First-principles data

NbVNi (Amm2, No. 38); r2SCAN+DMFT at 600 K with a fixed double counting; percentage of magnetic-ion-derived states at the poorer edge of the DMFT gap E_g, reported as 0 if E_g is zero or set by a wide band: 0.00 %; electronic heat capacity coefficient by DMFT: 7.68 mJ/(mol K²)
CaAu2BiSb (P2_1/m, No. 11); r2SCAN+rVV10; energy above hull (E_hull): 73 meV/atom; cohesive energy of the solid: 3.51 eV per atom; N(E_F): 0.17 per eV per atom; unrenormalised electronic heat capacity coefficient: 2.00 mJ/(mol K²); theoretical density: 9.86 g/cm^3; formation energy with SOC: -0.463 eV per atom
ordered Hf0.5Zr0.5O2 (P-4m2, No. 115); PBEsol, harmonic, at constant volume; constant-volume heat capacity at 298 K (PBEsol, harmonic approximation): 57.0 J/(mol K)
Ag6CrF12 (R-3, No. 148); r²SCAN; energy above hull (E_hull): 0.0 meV/atom; cohesive energy of the solid: 3.32 eV per atom; N(E_F): 0.28 per eV per atom; unrenormalised electronic heat capacity coefficient: 12.5 mJ/(mol K²); theoretical density: 5.65 g/cm^3
ZrNi4Ru (F-43m, No. 216); r²SCAN; energy above hull (E_hull): 57 meV/atom; cohesive energy of the solid: 5.34 eV per atom; N(E_F): 1.32 per eV per atom; unrenormalised electronic heat capacity coefficient: 18.60 mJ/(mol K²); theoretical density: 9.35 g/cm^3
Y3Fe8Al (R3m); r²SCAN; energy above hull (E_hull): 96 meV/atom; cohesive energy of the solid: 4.44 eV per atom; N(E_F): 0.65 per eV per atom; unrenormalised electronic heat capacity coefficient: 18.4 mJ/(mol K²); theoretical density: 6.46 g/cm^3
Gd2SBr2 (R-3m, No. 166); r2SCAN+rVV10; energy above hull (E_hull): 0.0 meV/atom; cohesive energy of the solid: 5.05 eV per atom; N(E_F): 0.21 per eV per atom; unrenormalised electronic heat capacity coefficient: 2.50 mJ/(mol K²); theoretical density: 6.30 g/cm^3
CuGeAsSe (R3m, No. 160); r²SCAN; C_V at 50 K: 30.8 J/(mol K); C_V at 100 K: 63.6 J/(mol K); C_V at 200 K: 87.6 J/(mol K); C_V at 298 K: 94.0 J/(mol K); C_V at 600 K: 98.4 J/(mol K); C_V at 1000 K: 99.2 J/(mol K)